crystal  space group  system  method  result
trigonal Hf$_{4}$MoS$_{8}$Te$_{2}$  P3m1  -  r2SCAN+rVV10  lowest optical phonon at the zone centre (negative if imaginary) 13.23 cm⁻¹
SnNb2O6  C2/c  -3.6% uniaxial strain along [100]  r2SCAN+D3(BJ)  lowest optical phonon at the zone centre (negative if imaginary) 65.94 cm⁻¹; mean electronic relative permittivity 6.341; long-wavelength refractive index (mean over directions) 2.518
Ag2BeSe4Ti  I-4  at 1 GPa  r²SCAN  lowest optical phonon at the zone centre (negative if imaginary) 29.45 cm⁻¹; mean electronic relative permittivity 8.656; long-wavelength refractive index (mean over directions) 2.942
tetragonal V$_{3}$Re intermetallic  P4/mmm  -  PBEsol  lowest optical phonon at the zone centre (negative if imaginary) 156.1 cm⁻¹
2H-YCuO$_{2}$  -  +1.6% [0001] uniaxial strain, lateral dimensions fixed  PBEsol  lowest optical phonon at the zone centre (negative if imaginary) 44.08 cm⁻¹; mean electronic relative permittivity 5.028; long-wavelength refractive index (mean over directions) 2.242; birefringence (extraordinary less ordinary index) -0.119
rhombohedral Cu$_{3}$VO$_{3}$Te  R3m  -  PET-OMAD-S (machine-learned potential)  lowest optical phonon at the zone centre (negative if imaginary) -29.93 cm⁻¹
rhombohedral cadmium zinc indium oxide (CdZn$_{2}$In$_{2}$O$_{6}$)  R3m  pressure: 10 GPa  Hartree-Fock  lowest optical phonon at the zone centre (negative if imaginary) 47.15 cm⁻¹
tetragonal Sc$_{4}$RuPd$_{3}$ intermetallic  P4/mmm  -  SevenNet-0 (machine-learned potential)  lowest optical phonon at the zone centre (negative if imaginary) 33.57 cm⁻¹
Y2CN2O2  P-3m1  -  r²SCAN  lowest optical phonon at the zone centre (negative if imaginary) 121.1 cm⁻¹; mean lattice thermal conductivity at 300 K 9.573 W/(m K); lattice thermal conductivity across the c axis at 300 K 10.99 W/(m K); lattice thermal conductivity along the c axis at 300 K 6.743 W/(m K); mean lattice thermal conductivity at 300 K with a single isotope of each element 9.577 W/(m K)
MgSnSiO5  Cc  -  MACE-MPA-0 (machine-learned potential)  lowest optical phonon at the zone centre (negative if imaginary) 101.7 cm⁻¹
orthorhombic Al$_{2}$STe$_{2}$  Imm2  -  PET-OMat-S (machine-learned potential)  lowest optical phonon at the zone centre (negative if imaginary) 73.14 cm⁻¹
orthorhombic K$_{2}$AuBr$_{2}$Cl$_{2}$  Cmmm  (001)-plane biaxial strain: -1.5%  PBEsol  lowest optical phonon at the zone centre (negative if imaginary) 49.51 cm⁻¹
monoclinic TiNb$_{5}$ intermetallic  C2/m  -  HSE06  lowest optical phonon at the zone centre (negative if imaginary) 109.2 cm⁻¹
monoclinic titanium molybdenum tungsten carbide (Ti$_{4}$MoWC$_{4}$)  Pm  (001)-plane biaxial strain: -1.5%  r²SCAN  lowest optical phonon at the zone centre (negative if imaginary) 133.2 cm⁻¹
hexagonal molybdenum vanadium telluride (MoVTe$_{4}$)  P-6m2  -  r2SCAN+rVV10  lowest optical phonon at the zone centre (negative if imaginary) 22.74 cm⁻¹
monoclinic SrPb$_{2}$O$_{2}$Br$_{2}$  C2/m  keeping the SrPb$_{2}$O$_{2}$Cl$_{2}$ lattice  rVV10  lowest optical phonon at the zone centre (negative if imaginary) 36.02 cm⁻¹